{"formula": "F as an interstitial at the interface of Si0.5Ge0.5 on Si(110)", "case": "1.19×10¹⁴ per cm²", "xc": "HSE", "remark": "the alloy is an ordered stand-in", "impurity energy at the interface relative to the Si interior [eV]": -0.06, "interface segregation energy with respect to a bulk-like site in Si₀.₅Ge₀.₅ [eV]": 0.01, "impurity energy in bulk Si₀.₅Ge₀.₅ relative to bulk silicon [eV]": -0.07}
{"formula": "Se in place of Si at the interface of Er3Si5(11-21) on Si(001)", "case": "1.69×10¹⁴ per cm²", "xc": "HSE", "remark": "another sort of site lies lower; a lone dopant may differ; an idealized interface; the same calculation in r2SCAN failed its lab check", "impurity energy at the interface relative to the Si interior [eV]": -2.76, "interface segregation energy with respect to a bulk-like site in Er₃Si₅ [eV]": -0.16, "impurity energy in bulk Er₃Si₅ relative to bulk silicon [eV]": -2.59}
{"formula": "gallium substitutional impurity on the silicon site at the interface between SiO₂ and 4H-SiC(0001)", "case": "1.74×10¹⁴ cm⁻²", "xc": "HSE", "remark": "an idealized interface; this method failed its lab check", "dopant segregation energy, 4H-SiC bulk to interface [eV]": -0.25}
{"formula": "TiGe₂(010)/Ge(001) contact with As dopant atoms on interfacial Ge sites", "case": "1.24×10¹⁴ cm⁻²", "xc": "r²SCAN", "remark": "the contact is strongly strained; the reference site may not be converged; an idealized interface; this method failed its lab check", "impurity energy at the interface relative to the Ge interior [eV]": -1.22, "interface segregation energy with respect to a bulk-like site in TiGe₂ [eV]": -0.28, "impurity energy in bulk TiGe₂ relative to bulk germanium [eV]": -0.94}
{"formula": "Ni_Mo substitutional defect at the interface between MoSi₂(110) and Si(001)", "case": "1.12×10¹⁴ cm⁻²", "xc": "HSE", "remark": "another sort of site lies lower; an idealized interface; the same calculation in r2SCAN failed its lab check", "interface segregation energy with respect to a bulk-like site in MoSi₂ [eV]": -1.23, "change in n-type Schottky barrier height (doped − undoped) [eV]": 0.07}
{"formula": "Pt_Ni substitutional defect at the interface between NiGe(010) and Ge(001)", "case": "0.78×10¹⁴ cm⁻²", "xc": "r²SCAN", "remark": "an idealized interface; this method failed its lab check", "interface segregation energy with respect to a bulk-like site in NiGe [eV]": -0.32}
{"formula": "ZrSi(001)/Si(111) contact with In dopant atoms on interfacial Si sites", "case": "1.95×10¹⁴ cm⁻²", "xc": "r²SCAN", "remark": "the contact is strongly strained; an idealized interface; this method failed its lab check", "impurity energy at the interface relative to the Si interior [eV]": -0.92, "interface segregation energy with respect to a bulk-like site in ZrSi [eV]": -1.47, "impurity energy in bulk ZrSi relative to bulk silicon [eV]": 0.55}
{"formula": "PdSi(001)/Si(111) contact with As dopant atoms on interfacial Si sites", "case": "1.3×10¹⁴ cm⁻²", "xc": "r²SCAN", "remark": "the reference site may not be converged; an idealized interface; this method failed its lab check", "impurity energy at the interface relative to the Si interior [eV]": -0.62, "interface segregation energy with respect to a bulk-like site in PdSi [eV]": -0.76, "impurity energy in bulk PdSi relative to bulk silicon [eV]": 0.14}
{"formula": "carbon substituting for phosphorus at the Au(001)/InP(001) interface", "case": "1.43×10¹⁴ cm⁻²", "xc": "HSE", "remark": "the reference site may not be converged; a lone dopant may differ; an idealized interface; the same calculation in r2SCAN failed its lab check on Si and Ge", "interface segregation energy with respect to a bulk-like site in InP [eV]": -0.75}
{"formula": "C54-TiSi₂(010) contact on Si(001) with Co_Ti at the interface", "case": "1.35×10¹⁴ cm⁻²", "xc": "r²SCAN", "remark": "another sort of site lies lower; the contact is strongly strained; an idealized interface; this method failed its lab check", "dopant segregation energy, C54 TiSi₂ bulk to interface [eV]": -1.16}